Compound; Space group; Method; Remark; Result
zinc-blende SiGe; -; SCAN; -; "volume of the unit cell 170.6 Å³; number of formula units Z 4"
TaVP2; C2; DFT-PBEsol; -; volume of the unit cell (Z = 6) 344.8 Å³
YAu; Cmcm; optB88-vdW; -; "volume of the unit cell 190.9 Å³; number of atoms in the cell 8"
cubic MgZnSi; F-43m; DFT-PBEsol; -; volume of the unit cell (12 atoms) 220.6 Å³
cubic ordered Hg0.25Zn0.75Te; P-43m; r2SCAN+rVV10; -; "volume of the unit cell 237.4 Å³; number of atoms in the cell 8"
PtSi4; Ccce; DFT-r2SCAN; -; "volume of the unit cell 305.9 Å³; number of atoms in the cell 20"
L21 CrCo2Al; -; DFT-PBEsol; -; volume of the unit cell (Z = 4) 179.3 Å³
rhombohedral La2SbI2; R-3m; rev-vdW-DF2; -; "volume of the unit cell (hexagonal axes, Z = 3) 580.8 Å³; volume per atom 38.72 Å³"
titanium(III) nitride (TiN); -; DFT-PBEsol; -; volume of the unit cell (8 atoms) 74.43 Å³
monoclinic NdAgP4O12; P2_1/c; DFT-r2SCAN; -; "volume of the unit cell 954.7 Å³; number of atoms in the cell 72"
cubic W6CoCu; Pm-3; MS2; doubtful; "volume of the unit cell 114.9 Å³; number of formula units Z 1"
tetragonal Au3Zn4Ga; P4/mmm; DFT-r2SCAN; -; "volume of the unit cell 125.6 Å³; number of atoms in the cell 8; volume per atom 15.70 Å³"
tetragonal CaAu6Al; P4/mmm; DFT-r2SCAN; -; volume of the unit cell (8 atoms) 161.1 Å³
tetragonal BaPt2Zn2; I4/mmm; SevenNet-0 (machine-learned potential); -; "volume of the unit cell 213.3 Å³; number of atoms in the cell 10"
trigonal Pd2AgGa2; P-3m1; DFT-HSE06; -; "volume of the unit cell 85.98 Å³; number of atoms in the cell 5"
YNi4As; Cmmm; DFT-r2SCAN; -; "volume of the unit cell 164.4 Å³; number of formula units Z 2"